| Compound | Space group | Theory | Remark | Net moment [μB/formula unit] |
|---|---|---|---|---|
| sodium trititanate | P2₁/m | r²SCAN | - | 0.00 |
| erbium orthovanadate | I4̄m2 | GGA-PBEsol | another spin order may be lower | 3.02 |
| MnVO₃ | Cc | r2SCAN+U | - | 0.00 |
| TlCdCrCl₆ | P312 | sX-LDA | another spin order may be lower | 3.00 |
| Ag2Al2TeSe3 | C2 | HSE | - | 0.00 |
| Gd₃Hg₅ | Cmcm | r²SCAN | the magnetic order is undecided | 0.00 |
| LiMnNiGe | F4̄3m | r²SCAN | - | 4.17 |
| Zr₂MoO₆F₂ | Cmm2 | r2SCAN+rVV10 | - | 0.00 |
| BaCoO₂ | Imma | r²SCAN | - | 0.00 |
| Ag₂MnCr₂S₆ | C2/m | WC | other calculations of this phase find no net moment | 9.00 |
| BaTbSb | I4/mmm | r²SCAN | 4f moments left out | 0.88 |
| TcRh₂ | P6₃/mmc | r²SCAN | - | 0.00 |
| LiMg₄Pd₄GeSb₃ | R3m | GGA-PBEsol | - | 0.00 |
| Gd₃NiRh₂Sn₃ | P6̄2m | r²SCAN | - | 21.50 |
| MoGaO4 | I41md | GGA-PBEsol | other calculations of this phase find no net moment | 0.87 |
| Cu₁₆CdGa₆ZrB₈S₃₂ | I4̄ | r2SCANh | - | 0.00 |
| Y₄O₄S₃ | Amm2 | HSE | - | 0.00 |
| MgInAlTe₄ | I4̄ | HSE | - | 0.00 |
| KLiZrF₆ | Immm | r²SCAN | - | 0.00 |
| Mn₂AuC | C2/m | r2SCAN+rVV10 | another spin order may be lower | 5.66 |
| HgCd₂S₃ | I4̄m2 | r2SCAN+rVV10 | - | 0.00 |
| CoAgCu₂ | P6̄m2 | r²SCAN | another spin order may be lower | 1.86 |
| Nb₃Fe₂Au | P4/mmm | GGA-PBEsol | - | 0.44 |
| tetragonal dimanganese antimonide | - | optB86b-vdW | - | 1.38 |
| Sb₈Te₉ | R3̄m | r2SCAN+rVV10 | - | 0.00 |
| Mn5Si3-type Zr5Si3 | P63/mcm | r²SCAN | - | 0.00 |
| BaHAt | P4/nmm | r2SCAN+rVV10 | - | 0.00 |
| Ra₂SrMoO₆ | I4/m | r²SCAN | - | 0.00 |
| CaBiCr2O6 | Pmn21 | r2SCAN+U | - | 5.0 |
| K₂MnV₂O₇ | P4̄2₁m | r2SCAN+U | - | 0.00 |
| Gd₂NbPt₅Se | P4/nmm | r²SCAN | - | 0.00 |
| Mn₈Co₁₀NiPd | I4/mmm | LDA | another spin order may be lower | 32.09 |